Calculated properties

Q: What does AM05 give for Sc$_2$NS (R3m)?
A: The volume is 14.1 Å³ per atom.